Simulation summary

crystal; symmetry; functional; remark; energy relative to the P-62m structure [meV/atom]
dipotassium disulfide; Fm-3m; LDA; doubtful: it includes the strain energy of another functional's geometry; 694.5